HSE06 gives a configurationally random alloy of TixZr1−xS3 (x = 0.233) (P21/m) an energy gap Eg from the VBM to the CB valley at k ≈ (0.22, 0, −0.02) of 2.04 eV, a bandgap to the lowest conduction state at the zone-edge wave vector (0.5, 0, 0) of 2.17 eV and a bandgap to the lowest conduction state at the zone-edge wave vector (0.5, 0, −0.5) of 2.18 eV.

HSE06 gives a configurationally random alloy of Cu3AsS3Se (I-42m) a bandgap to the lowest conduction state at the zone-edge wave vector (0.5, 0.5, 0.5) of 0.76 eV.